Simulation summary

With DFT-r2SCAN, we obtain for InBiS4 (indium bismuth sulfide) [P2/c] a mean distance between the sulfur site and the 3 closest atoms of 2.612 Å.